Calculated properties

compound & space group & functional & result \\
\hline
GaAl$_5$As$_6$ & No. 25 & PBEsol & volume of the conventional unit cell 273.7 Å³; number of atoms in the cell 12 \\
CsKCl$_2$F$_2$ & No. 123 & r2SCAN & volume of the conventional unit cell 310.4 Å³; number of formula units Z 2 \\
cubic HgTe & No. 216 & r2SCAN & volume of the conventional unit cell (Z = 4) 284.1 Å³; volume per atom 35.51 Å³ \\
zinc-blende SnC & F-43m & vdW-DF-C09 & volume of the conventional unit cell (8 atoms) 131.8 Å³; volume per atom 16.48 Å³ \\
Cd3Ag2 & P4/mmm & PBE & volume of the conventional unit cell (Z = 2) 198.5 Å³ \\
In4S3Te3 & C2/m & PBE+D3(BJ) & volume of the conventional unit cell 540.7 Å³; number of formula units Z 2 \\
Ni$_4$Al$_3$Si & No. 229 & r2SCAN & volume of the conventional unit cell (16 atoms) 182.9 Å³ \\
InGa$_3$Te$_4$ & No. 156 & r²SCAN+D3(BJ) & volume of the conventional unit cell 253.1 Å³; number of atoms in the cell 8 \\
MgRh$_5$ & No. 189 & HSE03 & volume of the conventional unit cell 83.44 Å³; number of formula units Z 1 \\
ThTcGe$_2$ & No. 62 & r²SCAN+rVV10 & volume of the conventional unit cell (Z = 4) 320.5 Å³ \\
Ir$_2$Ni & No. 164 & PBEsol & volume of the conventional unit cell 39.01 Å³; number of atoms in the cell 3 \\
La5Ni6Ga11 & Cmmm & r2SCAN & volume of the conventional unit cell 804.8 Å³; number of formula units Z 2 \\
BaMg & No. 221 & SCAN & volume of the conventional unit cell (2 atoms) 82.27 Å³; volume per atom 41.14 Å³ \\
Y2Se2Te & P-3m1 & r2SCAN & volume of the conventional unit cell (5 atoms) 145.1 Å³ \\
Sr$_2$AuCuAs$_2$ & No. 187 & HSE06 & volume of the conventional unit cell (Z = 1) 143.0 Å³; volume per atom 23.83 Å³ \\
Ba$_2$Sc$_2$O$_5$ & No. 46 & r2SCAN & volume of the conventional unit cell (36 atoms) 586.8 Å³; volume per atom 16.30 Å³ \\
La$_3$AlC$_3$ & No. 51 & r2SCAN & volume of the conventional unit cell 307.9 Å³; number of atoms in the cell 14; volume per atom 21.99 Å³ \\
BeHg$_2$STe$_2$ & No. 156 & PBEsol & volume of the conventional unit cell (6 atoms) 164.5 Å³; volume per atom 27.42 Å³ \\
W$_3$GePb$_5$ & No. 42 & PBE & volume of the conventional unit cell (36 atoms) 793.9 Å³; volume per atom 22.05 Å³ \\
KLi$_2$BN$_2$ & No. 139 & PBE & volume of the conventional unit cell (12 atoms) 143.3 Å³ \\
FeCoBe & No. 107 & r2SCAN & volume of the conventional unit cell 60.90 Å³; number of atoms in the cell 6 \\
Ti$_4$NbW$_3$Cu$_4$ & No. 38 & PBEsol & volume of the conventional unit cell 348.0 Å³; number of atoms in the cell 24 \\
Cd$_2$Hg$_2$Se$_2$STe & No. 6 & vdW-DF2 & volume of the conventional unit cell (8 atoms) 269.8 Å³; volume per atom 33.72 Å³ \\
VFeB2 & Pmc21 & r2SCAN & volume of the conventional unit cell (8 atoms) 68.80 Å³; volume per atom 8.600 Å³ \\